[PBEsol] Rb2NaBeF6 (Fm-3m): bulk modulus B = 46 GPa
[r2SCAN+rVV10] KAg2LaCl6 (R3): magnitude of CQ(La) = 10.0 MHz, highest NQR transition frequency for La = 2.15 MHz
[r2SCAN] alpha-NaAlO2 (R-3m, #166), at 300 K: median vg (heat carriers, highest-κ direction) = 3.5 km s⁻¹, median τph (heat carriers, highest-κ direction) = 2.8 ps
[RPBE] orthorhombic NbW2B4 (niobium tungsten boride) (Immm, #71), (112) face: RPBE adsorption energy of CO = -1.478 eV
[r2SCAN with HSE06 band edges] Zn on ZnSe(110) (remark: this method failed a lab check: a barrier's change between two contacts on one III–V crystal; this method failed a lab check: a barrier's change between two nitrides or other such compounds on Si or Ge): n-type Schottky barrier height = 0.697 eV, p-type Schottky barrier height = 1.59 eV; vs experiment: Zn on ZnSe: Schottky barrier for electrons = 0.85 eV ((001) face, laterally homogeneous contact)
[r2SCAN] orthorhombic Hf3O3N2 (Cmc2_1, #36): frequency of the highest polar LO mode = 875 cm⁻¹
[r2SCAN] hexagonal Zr10Si3Sb3 (P-62m, #189): mean Bader charge on zirconium atoms = 1.10 e, mean Bader charge on silicon atoms = -1.89 e, mean Bader charge on antimony atoms = -1.77 e
[r2SCAN] tetragonal PdO (P42/mmc): ΔEf = -0.59 eV/atom; vs experiment: formation enthalpy = -112 kJ/mol
[r2SCAN] Al0.44Zn0.3Hf0.26O1.48 glass (remark: a learned potential made the glass): low-frequency dielectric constant = 12.703
[r2SCAN shifted to the HSE06 gap] trigonal PdCrPaO6 (palladium chromium protactinium oxide) (P-31c, #163): calculated absorption edge offset above Eg = 0.17 eV, direct absorption onset at α = 10 μm⁻¹ = 2.64 eV, direct contribution to the absorption coefficient at 589 nm = 0.00 per μm, ideal solar conversion efficiency of a 0.5 micron thick PV cell without phonon-assisted absorption = 13.2 %
[r2SCAN with spin–orbit coupling] trigonal VFeZn intermetallic (P3m1, #156): V orbital moment for magnetization along the c axis = -0.025 μ_B, V orbital moment for magnetization along the a axis = -0.019 μ_B
[r2SCAN+rVV10 and HSE06] tetragonal Mg4MnTe5 (magnesium manganese telluride) (I-4, #82): single-crystal elastic constant C11 = 53.5 GPa, single-crystal elastic constant C12 = 30.7 GPa, single-crystal elastic constant C13 = 34.5 GPa, single-crystal elastic constant C33 = 49.8 GPa, single-crystal elastic constant C44 = 18.1 GPa, single-crystal elastic constant C66 = 14.4 GPa